Calculated properties

compound; symmetry; case; theory; remark; result
rocksalt ytterbium phosphide; -; -; DFT (r2SCAN); -; "unscreened free-carrier plasma energy ħω_p 3.56 eV; lowest plasmon energy 13.48 eV; solar energy absorption of an opaque layer 55 %; visible light transmittance of a 10 nm film 56 %; avg. Im ε_inter for λ from 800 to 2500 nm 16"
Sm3Ru2Ge4; C2/m; -; DFT (r2SCAN); -; "CIE L* 73; color coordinate a* 0.00; CIE b* 1; CIELAB chroma C* 1"
tetragonal SrPtIn3; #107; -; DFT (r2SCAN); -; "Im ε_inter at ħω = 0.5 eV 36; Im ε_inter at ħω = 0.75 eV 29; Im ε_inter at ħω = 1 eV 30; Im ε_inter at ħω = 1.25 eV 29; Im ε_inter at ħω = 1.5 eV 25; Im ε_inter at ħω = 2 eV 12"
MgIrPtB; Amm2; -; DFT (r2SCAN); -; "5d-projected electron count per Ir site in the occupied bands 8.0; E_F-referenced center of mass of the occupied Ir 5d partial DOS -3.70 eV; 5d-projected electron count per Pt site in the occupied bands 9.0; E_F-referenced center of mass of the occupied Pt 5d partial DOS -3.54 eV; 2p-projected electron count per B site in the occupied bands 2.5; E_F-referenced center of mass of the occupied B 2p partial DOS -5.18 eV"
rhombohedral Tl3CeBi3S8; #166; -; r2SCAN+rVV10; -; "formation energy relative to the convex hull 32 meV per atom; cohesive energy per atom 3.70 eV atom⁻¹; crystal density 6.41 g/cm3; E_form (SOC) -0.688 eV atom⁻¹"
hexagonal SrP; #189; -; HSE06+D3; -; E_form -1.25 eV atom⁻¹
cubic chromium monogermanide (CrGe); #198; (001) biaxial strain, ε_∥ = +1.5%, ε_⊥ = 0; rev-vdW-DF2; -; "mean density of states in a window of roughly ±0.2 eV centred on E_F 1.022 states/eV per atom; spin polarization near the Fermi level 39.89 %; largest atomic spin magnetic moment 1.087 μ_B"
TiSi2(021) (Cmcm) grown on La2Zr2O7(110) (Fd-3m); -; -; r2SCAN+rVV10; this method failed a lab check: work of separation; work of separation W_sep 0.867 J/m²
cubic magnesium stannide; -; scandium atom occupying a magnesium lattice site, at the defect's most favorable μ limit; r2SCAN with HSE06 band edges; -; "formation energy at the VBM for charge state +1 0.35 eV; formation energy at the VBM for charge state 0 0.48 eV"
trigonal Hf2ZrS3Se3; #157; sheet, layer count 3; HSE06+D3; -; cleavage energy 0.26 J/m²
Cs3Ca4F12; Im-3m; -; DFT (r2SCAN); -; V/N 19.4 Å³ per atom
cubic Ni2CuAl; #225; -; r2SCAN with spin–orbit coupling; -; Ni orbital moment for magnetization along the a axis 0.014 μ_B
hexagonal Gd5Si3C; #193; -; DFT (r2SCAN); -; "d(log moment)/d(log volume) -0.05; bulk modulus B 75.0 GPa"
double perovskite Ba2CaTeO6; -; missing barium atom; r2SCAN with HSE06 band edges; further charges may be stable; PL FWHM (300 K, electron capture, initial charge -1) 0.63 eV
KLiCd3O4; Cm; -; r2SCAN shifted to the HSE06 gap; -; "refractive index at 589 nm in a direction 55° from the a axis 2.24; refractive index at 589 nm for light polarized along b 2.33; principal refractive index at 589 nm (axis inclined 12° to c) 2.34"
tetragonal AgCdInF6; #102; -; DFT (r2SCAN); -; "average partial charge on silver by Bader partitioning 0.81 e; average partial charge on cadmium by Bader partitioning 1.54 e; average partial charge on indium by Bader partitioning 2.20 e; average partial charge on fluorine by Bader partitioning -0.76 e"
orthorhombic La4NiTe3; #65; -; r2SCAN+rVV10; -; "N_5d(E_F) of La in states/(eV·La atom) 0.95; N_4f(E_F) of La in states/(eV·La atom) 0.098; N_3d(E_F) of Ni in states/(eV·Ni atom) 0.25; N_5s(E_F) of Te in states/(eV·Te atom) 0.005; N_5p(E_F) of Te in states/(eV·Te atom) 0.087"
triclinic ordered BaAs0.25P2.75; #1; -; hybrid DFT (HSE06); -; "cell length a 6.540 Å; b 7.874 Å; c-axis length 8.223 Å; crystal density 3.920 g/cm3; average nearest-neighbor distance ⟨d_NN⟩ 2.459 Å"
tetragonal palladium silicide (Pd2Si); #129; (1 0 0)-oriented surface, terminated by a half-occupied layer of Pd2Si over Pd2Si; DFT (r2SCAN); -; surface energy σ 1.38 J/m²
tetragonal VMn2Si; #123; +1.5% (001) biaxial strain; CHGNet 0.3.0 (machine-learned potential); doubtful: it relaxed to a cell whose proportions differ from the given one's by over 8%; "energy relative to the unstrained structure 1.273 meV per atom; average in-plane normal stress (+ tensile, − compressive) 1.226 GPa"
BaCu2HfS4; I222; -; DFT (r2SCAN); signs depend on the cell's orientation; second-order nonlinear coefficient d14 -8.21 pm/V
CaBi2O5; Pbca; -; hybrid DFT (HSE06); -; computed minimum direct energy gap 1.72 eV
tetragonal RhCo3Ni2Ga6; #139; -; DFT (r2SCAN); -; "mean density of states in a window of roughly ±0.4 eV centred on E_F 0.342 states/eV per atom; spin polarization near the Fermi level 10.56 %; largest atomic spin magnetic moment 1.162 μ_B"
NiAl(110) (Pm-3m) grown on CaMoO4(112) (I4_1/a); -; -; r2SCAN+rVV10; -; "shortest interatomic distance across the interface 1.86 Å; interface dipole 0.83 eV"